Computed values

r2SCAN predicts that TlPr$_2$MnTe$_5$ (P$\bar{1}$) (remark: 4f moments left out) has a total spin moment of 0.00 μB/formula unit.
r2SCAN gives LaMg$_2$Ni$_9$ (R$\bar{3}$m) a total magnetic moment of 3.19 μB per formula unit.
r2SCAN+rVV10 gives Na$_2$AlBS$_4$ (C2/c) a total magnetic moment of 0.00 μB/formula unit.
r2SCAN0 predicts that sodium magnesium fluoride (Pnma) has a total spin moment per formula unit of 0.00 μB.
r2SCAN gives B19 TiPd (remark: the magnetic order is undecided) a net moment of 0.00 μB/formula unit.
r2SCAN+rVV10 gives Mn$_3$Sn$_2$Al (Cmmm) (remark: not the ground state) a net moment of 10.44 μB/formula unit.
LDA (VWN) gives hexagonal CrTaTe4 (P-6m2) (remark: doubtful: the cells may be in different spin or electronic states, so their differences needn't come from the stated change; another spin order may be lower) a magnetic moment per formula unit of 1.94 μB.
r2SCAN+rVV10 gives HgZnGa$_3$As$_3$Se$_2$ (C2) a total spin moment per formula unit of 0.00 μB.
r2SCAN+rVV10 predicts that Er3NiSn2 (Pnma) (remark: 4f moments left out; the magnetic order is undecided) has a total magnetic moment of 0.52 μB per formula unit.
PBEsol gives RhCo4 (I4/m) a total magnetic moment of 7.45 μB per formula unit.
r2SCAN predicts that Ni$_3$Ir$_2$Pt$_2$ (R$\bar{3}$m) (remark: the magnetic order is undecided) has a net moment per formula unit of 0.00 μB.
r2SCAN gives Ta3Mn3C (P4/mmm) a net magnetic moment of 3.23 μB/formula unit.
HSEsol predicts that CaZn$_{15}$Be$_{16}$Te$_{32}$ (I$\bar{4}$m2) has a total magnetic moment per formula unit of 0.00 μB.
r2SCAN predicts that perovskite LuGaO3 (Pnma) has a net magnetic moment of 0.00 μB/formula unit.
r2SCAN+rVV10 gives GaAlTe$_3$ (Cc) a magnetic moment per formula unit of 0.00 μB.
r2SCAN predicts that CoBe$_3$ (Pm$\bar{3}$m) has a total magnetic moment of 0.00 μB/formula unit.
MS-B86bl gives Fe$_5$Pt$_3$ (C2/m) a total magnetic moment per formula unit of 15.60 μB.
HSE06+D3 predicts that LiGaGe-type LiBeSb has a net magnetisation per formula unit of 0.00 μ_B.
r2SCAN predicts that Ti$_2$NbO$_6$ (P$\bar{3}$1m) has a total spin moment of 1.00 μB/formula unit.
r2SCAN predicts that Y$_6$MgFe$_2$ (Immm) has a magnetic moment per formula unit of 2.10 μB.
r2SCAN gives Pt$_5$InGe (P4/mmm) a magnetic moment of 0.00 μB per formula unit.
r2SCAN gives Rh$_2$Pt$_8$Ag (C2/m) a total spin moment of 4.17 μB/formula unit.
r2SCAN+U+rVV10 predicts that CsBiVI$_6$ (P312) has a total spin moment per formula unit of 3.00 μB.
r2SCAN+rVV10 predicts that copper sulfate (Pban) has a total magnetic moment of 0.00 μB per formula unit.